compound & symmetry & functional & result \\
\hline
ordered ScSe0.8S0.2 & I4/m & r²SCAN+SOC & conventional cell volume 398.1 Å³; number of atoms in the cell 20; volume per atom 19.91 Å³ \\
TiBr2 & Fd-3m & r²SCAN+U+rVV10 & unit cell volume 1307 Å³; number of formula units Z 16 \\
AlGaInN3 & P3m1 & PBE & unit cell volume 152.8 Å³; number of atoms in the cell 12; volume per atom 12.73 Å³ \\
Nb3Se4 & P6_3/m & r2SCAN & unit-cell volume (14 atoms) 308.4 Å³ \\
GaLa & C2/m & r²SCAN+rVV10 & cell volume (8 atoms) 207.3 Å³ \\
Al3PdIr2 & P4/mmm & r²SCAN+SOC & unit cell volume (Z = 1) 82.34 Å³ \\
In2P2S2Te5Se & P1 & PBEsol & unit cell volume 364.7 Å³; number of atoms in the cell 12; volume per atom 30.39 Å³ \\
Cs4HFBr2 & Cmmm & SevenNet-0 (machine-learned potential) & volume of the unit cell (Z = 2) 642.0 Å³ \\
LuLiOF2 & P2_1/c & r2SCAN & unit cell volume 232.0 Å³; number of formula units Z 4 \\
C13H9ClN2O2 & P21 & r²SCAN+rVV10 & volume of the conventional unit cell 530.3 Å³; number of formula units Z 2; volume per atom 9.820 Å³ \\
Co2FeO4 & Imma & PBE+U & conventional cell volume 288.7 Å³; number of atoms in the cell 28 \\
In2ZnSiO6 & I4/m & LDA & unit-cell volume (Z = 2) 200.2 Å³; volume per atom 10.01 Å³ \\
LuBi3O6 & R3 & r2SCAN & unit-cell volume (hexagonal axes) 470.1 Å³; number of atoms in the cell 30 \\
SnLi2Te3 & Cc & SevenNet-0 (machine-learned potential) & unit cell volume 784.8 Å³; number of atoms in the cell 24 \\
KRbCl2F12 & R-3 & PBEsol & cell volume (hexagonal axes) 721.3 Å³; number of atoms in the cell 48 \\
SnSe2 & P2_1/c & rev-vdW-DF2 & unit cell volume 750.7 Å³; number of formula units Z 8 \\
PdO2 & P42/mnm & PBE & volume of the conventional unit cell 67.59 Å³; number of formula units Z 2 \\
B2 RhAl & Pm-3m & r2SCAN & volume of the conventional unit cell 26.40 Å³; number of atoms in the cell 2 \\
In4RhMg3 & I4/mmm & r2SCAN & unit cell volume (16 atoms) 325.4 Å³ \\
B2 CoAl & Pm-3m & PW91 & cell volume V 23.17 Å³; number of formula units Z 1 \\
CuAgF6 & R-3 & PBEsol & cell volume (hexagonal axes) 322.2 Å³; number of atoms in the cell 24 \\
AlBe4Mn & F-43m & r2SCAN & volume of the conventional unit cell (Z = 4) 229.4 Å³ \\
InMg2CuS4 & Pmn2_1 & r²SCAN+rVV10 & volume of the conventional unit cell (Z = 2) 348.0 Å³ \\
Bi2O3 & P-42_1c & r²SCAN+rVV10 & cell volume (20 atoms) 336.6 Å³ \\
Ir9Y2B6 & P6/mmm & r2SCAN & cell volume V (Z = 1) 234.3 Å³ \\
Bi4CaSr3K2Rb2 & Fmm2 & PBEsol & unit cell volume (48 atoms) 2133 Å³ \\
RbPbIn2Br5 & Cmc21 & r²SCAN+rVV10 & cell volume V 1394 Å³; number of formula units Z 4 \\
ReZnBa2O6 & Fm-3m & SevenNet-l3i5 (machine-learned potential) & cell volume V (40 atoms) 554.2 Å³; volume per atom 13.85 Å³ \\
Ba4Ge3O10 & I4/mmm & MACE-MPA-0 (machine-learned potential) & cell volume V (34 atoms) 467.0 Å³; volume per atom 13.74 Å³ \\
SOI2 & P21/m & SevenNet-l3i5+D3(BJ) (machine-learned potential) & unit cell volume (Z = 2) 234.4 Å³ \\
TlZnCsF4 & Fmm2 & GAM & cell volume 549.3 Å³; number of formula units Z 4 \\
InMnO3 & R3 & r²SCAN+U & unit cell volume (hexagonal axes, 30 atoms) 341.1 Å³ \\